PBE gives perovskite KCoF3 (space group Pm-3m) (remark: not the ground state) a net moment per formula unit of 3.0 μB.
HSE06+D3(BJ) predicts that orthorhombic Zr2WVS8 (space group Pmm2) (remark: another spin order may be lower) has a net moment per formula unit of 1.01 μB.
r2SCAN predicts that NdNiSb2 (space group P4/nmm) (remark: 4f moments left out) has a net moment per formula unit of 0.00 μB.
r2SCAN gives SrSiF6 (space group P42/mcm) a net moment per formula unit of 0.00 μB.